When Ag-site Tb in Ag<sub>2</sub>MgGeS<sub>4</sub> (I-4) (site 2c at 0 0.5 0.25) is calculated with r²SCAN with HSE06 band edges, the number of unpaired electrons outside 4f shells in charge state +2 is 0.00, the number of unpaired electrons outside 4f shells in charge state +1 is 1 and the number of unpaired electrons outside 4f shells in charge state 0 is 0.00.
When a Tm$_\text{Sr}$ center in LiSr$_2$(CN$_2$)Br$_3$ (Fd$\bar{3}$m) is calculated with r²SCAN with HSE06 band edges (remark: further charges may be stable), the number of unpaired electrons outside 4f shells in charge state +1 is 0.00 and the number of unpaired electrons outside 4f shells in charge state 0 is 1.
When Er on C's site in C (Fd-3m) is calculated with r²SCAN with HSE06 band edges, the number of unpaired electrons outside 4f shells in charge state +2 is 1, the number of unpaired electrons outside 4f shells in charge state +1 is 0.00, the number of unpaired electrons outside 4f shells in charge state 0 is 1 and the number of unpaired electrons outside 4f shells in charge state -1 is 0.00.
We ran r²SCAN with HSE06 band edges on Mg on Dy's site in Dy3CuGeSe7 (P63) (remark: further charges may be stable) and found that its number of unpaired electrons outside 4f shells in charge state 0 is 1 and its number of unpaired electrons outside 4f shells in charge state -1 is 0.00.
We ran r²SCAN with HSE06 band edges on a Gd$_\text{Ca}$ center in CaAl$_2$O$_4$ (monocalcium aluminate) (P2$_1$/m) and found that its number of unpaired electrons outside 4f shells in charge state +1 is 0.00, its number of unpaired electrons outside 4f shells in charge state 0 is 1, its number of unpaired electrons outside 4f shells in charge state -1 is 2 and its number of unpaired electrons outside 4f shells in charge state -2 is 1.
We ran r²SCAN with HSE06 band edges on Tm incorporated on the K sublattice in orthorhombic potassium titanium oxide (K<sub>2</sub>TiO<sub>3</sub>) (Cmcm) (remark: further charges may be stable) and found that its number of unpaired electrons outside 4f shells in charge state +2 is 0.00 and its number of unpaired electrons outside 4f shells in charge state +1 is 1.
We ran r²SCAN with HSE06 band edges on a Nd$_\text{Cd}$ center in ordered Cd$_{0.5}$Zn$_{0.5}$SiP$_2$ (I$\bar{4}$) and found that its number of unpaired electrons outside 4f shells in charge state +1 is 0.00, its number of unpaired electrons outside 4f shells in charge state 0 is 1 and its number of unpaired electrons outside 4f shells in charge state -1 is 0.00.
When a Pm$_\text{La}$ center in La$_5$O$_2$NS$_4$ (C2/m) (atomic position 4i: 0.08, 0, 0.59) is calculated with r²SCAN with HSE06 band edges, the number of unpaired electrons outside 4f shells in charge state +1 is 1 and the number of unpaired electrons outside 4f shells in charge state 0 is 0.00.
When a thulium-for-potassium substitution in orthorhombic KTaP<sub>2</sub>O<sub>6</sub>(P<sub>2</sub>O<sub>7</sub>) (P2<sub>1</sub>2<sub>1</sub>2<sub>1</sub>) is calculated with r²SCAN with HSE06 band edges (remark: further charges may be stable), the number of unpaired electrons outside 4f shells in charge state +2 is 0.00 and the number of unpaired electrons outside 4f shells in charge state +1 is 1.
We ran r²SCAN with HSE06 band edges on a Rb$_\text{Tm}$ center in RbTmO$_2$ (R$\bar{3}$m) (remark: further charges may be stable) and found that its number of unpaired electrons outside 4f shells in charge state -1 is 1 and its number of unpaired electrons outside 4f shells in charge state -2 is 0.00.
We ran r²SCAN with HSE06 band edges on a Nd$_\text{Ca}$ center in orthorhombic perovskite potassium calcium fluoride and found that its number of unpaired electrons outside 4f shells in charge state +1 is 0.00, its number of unpaired electrons outside 4f shells in charge state 0 is 1 and its number of unpaired electrons outside 4f shells in charge state -1 is 0.00.